[r2SCAN] (001)-oriented Sr2ZnN2 surface in I4/mmm, tetragonal, Sr termination above N (remark: The ionisation energy lies outside the usual range, so it may be wrong): γ_surf = 0.81 J m-2
[r2SCAN] (100)-oriented Ta3B2 surface in P4/mbm, tetragonal: γ_surf = 3.55 J m-2
[r²SCAN+U] KAgNiF6 in F-43m, (110) surface: γ_surf = 0.72 J m-2
[r2SCAN] orthorhombic ZnGeN2 in Pna21, (010) surface, ending in N over ZnGe: γ_surf = 1.87 J m-2
[r2SCAN] Zr4BeB7 in P-6m2, (11-28) surface: γ_surf = 2.95 J m-2
[r2SCAN] (0001)-oriented η-Ti3N2 surface, Ti termination above N: γ_surf = 2.68 J m-2
[PET-OMat-S (machine-learned potential)] (001)-oriented cobalt tellurite surface in Pnma, orthorhombic, 7.9-Å-thick slab (remark: not the ground state): γ_surf = 0.49 J m-2
[PBEsol] (11-20)-oriented HgGe2S2 surface in R-3m, rhombohedral, 5.4-Å-thick slab: γ_surf = 0.32 J m-2
[r²SCAN+rVV10] (100)-oriented vanadium oxytrifluoride surface in P21/c, monoclinic, F termination above O: γ_surf = 0.13 J m-2
[r2SCAN] (210)-oriented RhAl2 surface in Fd-3m, cubic: γ_surf = 1.87 J m-2
[r2SCAN] (111)-oriented Zn16PbSi16Sb31 surface in C2, monoclinic: γ_surf = 0.66 J m-2
[r²SCAN+rVV10] TaCu3Po4 in P-43m, (211) surface: γ_surf = 0.58 J m-2